formula  symmetry  method  total magnetic moment per formula unit [μB]
nickel vanadium oxide (NiVO4)  #12  HISS  1.00
AgIr3Rh2Sb4Te8  #147  r²SCAN+rVV10  0.00